[GGA-PBEsol] hexagonal Zr6NiSe2 (space group P-62m): unit-cell volume = 169.7 Å³, number of formula units Z = 1
[r²SCAN] tetragonal Co4Ni5H (space group I4/mmm): conventional cell volume (Z = 2) = 195.4 Å³
[GGA-PBEsol] tetragonal Ba3Sc2O6 (space group I4/mmm): unit cell volume (Z = 2) = 362.2 Å³, volume per atom = 16.46 Å³
[PBE+D3] trigonal Ga3P2Sb (space group P3m1): unit cell volume (Z = 1) = 141.3 Å³, volume per atom = 23.55 Å³
[r²SCAN] TmPdZn (space group P-62m): unit cell volume = 168.5 Å³, number of formula units Z = 3
[optB86b-vdW] La2Zr2O7 (space group Fd-3m): unit-cell volume = 1258 Å³, number of formula units Z = 8
[GGA-PBE] zinc-blende AlP: unit-cell volume = 168.6 Å³, number of formula units Z = 4
[r2SCAN+rVV10] trigonal Zn2BeTe3 (space group P3_1): volume of the unit cell = 471.2 Å³, number of formula units Z = 3
[r²SCAN] orthorhombic InRhV2O8 (space group Pmma): conventional cell volume (24 atoms) = 305.8 Å³
[PET-OMat-S+D3(BJ) (machine-learned potential)] rhombohedral ZnGeN2 (space group R3m): unit cell volume (hexagonal axes) = 139.8 Å³, number of formula units Z = 3
[PBE+D3(BJ)] trigonal W4SSe7 (space group P3m1): unit-cell volume = 234.5 Å³, number of formula units Z = 1, volume per atom = 19.54 Å³
[GGA-PBE] AlB2-type YB2 (space group P6/mmm): cell volume V = 36.30 Å³, number of formula units Z = 1, volume per atom = 12.10 Å³
[OFR2] trigonal PtAu2 (space group P-3m1): volume of the conventional unit cell = 49.15 Å³, number of formula units Z = 1, volume per atom = 16.38 Å³
[HISS+SOC] trigonal GaAl3AsBi3 (space group P3m1): cell volume (Z = 1) = 233.7 Å³, volume per atom = 29.21 Å³
[r²SCAN] Cu11Sb3 (space group Amm2): unit cell volume (28 atoms) = 391.2 Å³
[r²SCAN] tetragonal MgLi2SiSe4 (space group I-42m): unit cell volume (Z = 2) = 374.5 Å³